{"compound": "Au3Ga3Se4Te2", "system": "sheet", "method": "DFT-PBEsol", "D(E) averaged from about 0.2 eV below to about 0.2 eV above E_F [states/eV per atom]": 0.252}
{"compound": "ScAg5", "space_group": "P4/mmm", "method": "SCAN", "D(E) averaged from about 0.2 eV below to about 0.2 eV above E_F [states/eV per atom]": 0.389}